DFT results

Within DFT (r2SCAN), LaMg2MnN4 (Pmn21) is found to have a θ_CW of 26 K.